At the r2SCAN+SOC level, ordered TiGa0.5Al1.5 (space group R-3m) shows a volume per atom of 16 Å³/atom.
According to r2SCAN, IrKS2 (space group R-3m) has a volume per atom of 20 Å³/atom.
According to r2SCAN+rVV10, SnInSb (space group Cm) has a volume per atom of 27 Å³/atom.
According to r2SCAN+rVV10, NaTlNpCl6 (space group P-31c) has a volume per atom of 31 Å³/atom.
According to r2SCAN, Mn2Se3 (space group C2/m) has a volume per atom of 22 Å³/atom.
At the Stillinger-Weber (force field) level, ordered Cd0.6Zn0.4Se0.4Te0.6 (space group Imm2) (+2% equibiaxial strain in (010)) shows a volume per atom of 30 Å³/atom.
According to HSE03, InAu2Fe (space group Pmmm) has a volume per atom of 18 Å³/atom.
At the PBEsol level, SnHgK2S2Te2 (space group Fmm2) shows a volume per atom of 36 Å³/atom.